Calculated properties

r²SCAN+rVV10 gives KCuPaTe3 (Cmcm) a Cu quadrupolar coupling magnitude of 1.36 MHz and a Cu NQR frequency ν_NQR (highest line) of 0.689 MHz.

r2SCAN meta-GGA predicts that YRhInGa4 (P4/mmm) has an In quadrupolar coupling magnitude of 118 MHz, an In NQR frequency ν_NQR (highest line) of 19.6 MHz, a principal component of the electric field gradient at the gallium site of 13.4 ×10²¹ V/m², an EFG asymmetry parameter η at the Ga site of 0.36, a Ga quadrupolar coupling magnitude of 55.3 MHz and a Ga NQR frequency ν_NQR (highest line) of 28.3 MHz.

r²SCAN+U gives Rb3Mn2Cl2F5 (I4/mmm) a Cl quadrupolar coupling magnitude of 12.0 MHz and a Cl NQR frequency ν_NQR (highest line) of 6.02 MHz.

r2SCAN meta-GGA gives CaZnF4 (I41/amd) a Zn quadrupolar coupling magnitude of 17.6 MHz, a Zn NQR frequency ν_NQR (highest line) of 5.27 MHz, a principal component of the electric field gradient at the fluorine site of 6.76 ×10²¹ V/m² and an EFG asymmetry parameter η at the F site of 0.33.

r²SCAN+rVV10 gives Sr2GaBi4 (I4/mmm) a Ga quadrupolar coupling magnitude of 14.7 MHz, a Ga NQR frequency ν_NQR (highest line) of 7.35 MHz, a principal component of the electric field gradient at the bismuth site of -73.2 ×10²¹ V/m², an EFG asymmetry parameter η at the Bi site of 0.59, a Bi quadrupolar coupling magnitude of 747 MHz and a Bi NQR frequency ν_NQR (highest line) of 121 MHz.

r2SCAN meta-GGA predicts that CaPdZn (C2/m) has a Pd quadrupolar coupling magnitude of 98.3 MHz, a Pd NQR frequency ν_NQR (highest line) of 26.9 MHz, a principal component of the electric field gradient at the zinc site of -2.58 ×10²¹ V/m², an EFG asymmetry parameter η at the Zn site of 0.85, a Zn quadrupolar coupling magnitude of 7.60 MHz and a Zn NQR frequency ν_NQR (highest line) of 2.06 MHz.

r2SCAN meta-GGA predicts that Sr2NiPd3As4 (P-4m2) has a Ni quadrupolar coupling magnitude of 3.31 MHz and a Ni NQR frequency ν_NQR (highest line) of 1.66 MHz.

r2SCAN meta-GGA predicts that ScNi2Sb (P63/mmc) has a Ni quadrupolar coupling magnitude of 12.7 MHz, a Ni NQR frequency ν_NQR (highest line) of 6.35 MHz, a principal component of the electric field gradient at the antimony site of 12.2 ×10²¹ V/m², an EFG asymmetry parameter η at the Sb site of 0.00, a Sb quadrupolar coupling magnitude of 160 MHz and a Sb NQR frequency ν_NQR (highest line) of 47.9 MHz.

r²SCAN+U predicts that Sr3NiInO6 (C2/c) has an In quadrupolar coupling magnitude of 222 MHz and an In NQR frequency ν_NQR (highest line) of 36.8 MHz.

r2SCAN meta-GGA predicts that BaMg5Ge2 (Immm) has a Ge quadrupolar coupling magnitude of 10.4 MHz and a Ge NQR frequency ν_NQR (highest line) of 1.62 MHz.

r2SCAN meta-GGA gives NbRu2Zn (P4/mmm) a Ru quadrupolar coupling magnitude of 85.1 MHz, a Ru NQR frequency ν_NQR (highest line) of 25.5 MHz, a principal component of the electric field gradient at the zinc site of 0.04 ×10²¹ V/m², an EFG asymmetry parameter η at the Zn site of 0.00, a Zn quadrupolar coupling magnitude of 0.125 MHz and a Zn NQR frequency ν_NQR (highest line) of 0.037 MHz.

r2SCAN meta-GGA predicts that Zr4NiRu (I422) has a Ni quadrupolar coupling magnitude of 5.04 MHz, a Ni NQR frequency ν_NQR (highest line) of 2.52 MHz, a principal component of the electric field gradient at the ruthenium site of -8.92 ×10²¹ V/m², an EFG asymmetry parameter η at the Ru site of 0.00, a Ru quadrupolar coupling magnitude of 99.2 MHz and a Ru NQR frequency ν_NQR (highest line) of 29.8 MHz.

r2SCAN meta-GGA predicts that Nb2VGe2 (P4/mbm) has a V quadrupolar coupling magnitude of 0.252 MHz, a V NQR frequency ν_NQR (highest line) of 0.054 MHz, a principal component of the electric field gradient at the germanium site of 6.14 ×10²¹ V/m², an EFG asymmetry parameter η at the Ge site of 0.13, a Ge quadrupolar coupling magnitude of 29.1 MHz and a Ge NQR frequency ν_NQR (highest line) of 4.84 MHz.

r²SCAN+rVV10 predicts that ThIBr3 (C2/m) has an I quadrupolar coupling magnitude of 330 MHz and an I NQR frequency ν_NQR (highest line) of 95.2 MHz.

r2SCAN meta-GGA predicts that CrMn3Co4 (I4/mmm) has a Co quadrupolar coupling magnitude of 16.9 MHz and a Co NQR frequency ν_NQR (highest line) of 3.42 MHz.

r²SCAN+U predicts that LiTiO2 (Fddd) has a Ti quadrupolar coupling magnitude of 41.6 MHz, a Ti NQR frequency ν_NQR (highest line) of 8.77 MHz, a principal component of the electric field gradient at the oxygen site of -1.79 ×10²¹ V/m², an EFG asymmetry parameter η at the O site of 0.44, an O quadrupolar coupling magnitude of 1.11 MHz and an O NQR frequency ν_NQR (highest line) of 0.320 MHz.

r²SCAN+rVV10 predicts that Ba2Ag4GeSb3 (P-4m2) has a Ge quadrupolar coupling magnitude of 87.6 MHz and a Ge NQR frequency ν_NQR (highest line) of 14.6 MHz.

r2SCAN meta-GGA predicts that LaCuAl (C2/m) has a Cu quadrupolar coupling magnitude of 43.5 MHz, a Cu NQR frequency ν_NQR (highest line) of 21.9 MHz, a principal component of the electric field gradient at the aluminum site of 0.82 ×10²¹ V/m², an EFG asymmetry parameter η at the Al site of 0.66, an Al quadrupolar coupling magnitude of 2.90 MHz and an Al NQR frequency ν_NQR (highest line) of 0.811 MHz.

r²SCAN+rVV10 gives CuNiMnSe3 (P21/m) a Ni quadrupolar coupling magnitude of 7.11 MHz, a Ni NQR frequency ν_NQR (highest line) of 3.76 MHz, a principal component of the electric field gradient at the manganese site of -2.21 ×10²¹ V/m², an EFG asymmetry parameter η at the Mn site of 0.33, a Mn quadrupolar coupling magnitude of 17.7 MHz and a Mn NQR frequency ν_NQR (highest line) of 5.19 MHz.

r²SCAN+U gives Ag2CuMnO4 (P2/m) a Mn quadrupolar coupling magnitude of 67.6 MHz and a Mn NQR frequency ν_NQR (highest line) of 19.6 MHz.

r²SCAN+U predicts that SrNi2(PO4)2 (R-3) has a Ni quadrupolar coupling magnitude of 0.707 MHz, a Ni NQR frequency ν_NQR (highest line) of 0.353 MHz, a principal component of the electric field gradient at the phosphorus site of -3.15 ×10²¹ V/m² and an EFG asymmetry parameter η at the P site of 0.00.

r²SCAN+rVV10 gives C5H8BrIN2OS (P-1) a S quadrupolar coupling magnitude of 28.9 MHz, a S NQR frequency ν_NQR (highest line) of 15.9 MHz, a principal component of the electric field gradient at the iodine site of 157 ×10²¹ V/m², an EFG asymmetry parameter η at the I site of 0.02, an I quadrupolar coupling magnitude of 2606 MHz and an I NQR frequency ν_NQR (highest line) of 782 MHz.

r2SCAN meta-GGA predicts that KNa4BiO5 (C2/m) has a Bi quadrupolar coupling magnitude of 466 MHz and a Bi NQR frequency ν_NQR (highest line) of 77.5 MHz.

r2SCAN meta-GGA predicts that Rb2BaCdF6 (P21/c) has a Ba quadrupolar coupling magnitude of 16.7 MHz, a Ba NQR frequency ν_NQR (highest line) of 8.50 MHz, a principal component of the electric field gradient at the cadmium site of 1.04 ×10²¹ V/m² and an EFG asymmetry parameter η at the Cd site of 0.46.

r2SCAN meta-GGA predicts that KNa2AlH6 (R3) has an Al quadrupolar coupling magnitude of 0.071 MHz and an Al NQR frequency ν_NQR (highest line) of 0.021 MHz.

r²SCAN+rVV10 predicts that C5H6OS (P21/c) has a S quadrupolar coupling magnitude of 28.4 MHz and a S NQR frequency ν_NQR (highest line) of 15.2 MHz.

r2SCAN meta-GGA predicts that ScTiRh (P4/nmm) has a Ti quadrupolar coupling magnitude of 5.36 MHz, a Ti NQR frequency ν_NQR (highest line) of 1.15 MHz, a principal component of the electric field gradient at the rhodium site of -0.56 ×10²¹ V/m² and an EFG asymmetry parameter η at the Rh site of 0.00.

r2SCAN meta-GGA gives LaCoGa3 (I4mm) a Co quadrupolar coupling magnitude of 22.4 MHz and a Co NQR frequency ν_NQR (highest line) of 4.78 MHz.

r2SCAN meta-GGA predicts that Mg3MnCo2 (Fd-3m) has a Mn quadrupolar coupling magnitude of 29.4 MHz, a Mn NQR frequency ν_NQR (highest line) of 8.83 MHz, a principal component of the electric field gradient at the cobalt site of 3.25 ×10²¹ V/m², an EFG asymmetry parameter η at the Co site of 0.96, a Co quadrupolar coupling magnitude of 33.0 MHz and a Co NQR frequency ν_NQR (highest line) of 6.37 MHz.

r²SCAN+rVV10 gives C15H17N3OS (P-1) a S quadrupolar coupling magnitude of 29.6 MHz and a S NQR frequency ν_NQR (highest line) of 16.8 MHz.

r2SCAN meta-GGA gives beta-strontium imide a N quadrupolar coupling magnitude of 3.15 MHz, a N NQR frequency ν_NQR (highest line) of 2.36 MHz, a principal component of the electric field gradient at the hydrogen site of 3.78 ×10²¹ V/m², an EFG asymmetry parameter η at the H site of 0.03, a H quadrupolar coupling magnitude of 0.261 MHz and a H NQR frequency ν_NQR (highest line) of 0.198 MHz.

r²SCAN+U+rVV10 predicts that C8H13BaCoNO10 (P-1) has a Co quadrupolar coupling magnitude of 77.2 MHz, a Co NQR frequency ν_NQR (highest line) of 16.5 MHz, a principal component of the electric field gradient at the nitrogen site of -10.2 ×10²¹ V/m², an EFG asymmetry parameter η at the N site of 0.03, a N quadrupolar coupling magnitude of 5.06 MHz and a N NQR frequency ν_NQR (highest line) of 3.83 MHz.